{"compound": "BaZrB2S6", "space_group": "R-3", "method": "r2SCAN+rVV10", "crystallographic density D_x [g cm⁻³]": 3.08, "energy above the lowest-energy combination of other phases [meV/atom]": 131, "crystal binding energy relative to isolated atoms [eV per atom]": 5.15}
{"compound": "KAuTe", "space_group": "Pmma", "method": "r²SCAN", "formation energy per atom [eV per atom]": -0.76}
{"compound": "Ti2NiIr", "space_group": "Fm-3m", "method": "r²SCAN", "V/N [Å^3/atom]": 14.2}
{"compound": "Rb8Rh2O9", "space_group": "P-1", "method": "r²SCAN", "largest site-resolved magnetic moment [Bohr magnetons]": 1.42, "net magnetization [T]": 0.00, "ferromagnetic stabilization energy relative to the lowest competing magnetic order [meV per magnetic atom]": -63}
{"compound": "YPdSn", "space_group": "Pnma", "method": "a learned potential, at 300 K with vibrations, on a structure that the potential relaxed and DFT didn't", "finite-temperature volume V at 300 K (MLIP, vibrations included) [Å^3/atom]": 21.64}
{"compound": "MnVO2", "space_group": "R-3m", "method": "r2SCAN+U", "largest site-resolved magnetic moment [Bohr magnetons]": 4.21, "net magnetization [T]": 0.00, "ferromagnetic stabilization energy relative to the lowest competing magnetic order [meV per magnetic atom]": -169}
{"compound": "(1 0 1)-oriented Bi2O2Se surface", "space_group": "I4/mmm", "system": "7.5 Å thick", "method": "PBE+D3(BJ)", "surface ionization potential [eV]": 4.74, "measured": "Bi2O2Se (I4/mmm): surface ionisation energy 5.1 eV (n-type, valence band level)"}
{"compound": "CaPa2N4", "space_group": "Cmcm", "method": "r²SCAN", "crystallographic density D_x [g cm⁻³]": 8.49, "energy above the lowest-energy combination of other phases [meV/atom]": 111, "crystal binding energy relative to isolated atoms [eV per atom]": 6.56}